First-principles data

At the DFT (r2SCAN) level, monoclinic Np3Li2NaS6 [C2/m] shows a hole mass along the b-axis of 0.42 mₑ, a hole mass along an axis tilted 18° from [101] of 1.7 mₑ and a hole mass along an axis tilted 23° from [10−1] of 34 mₑ.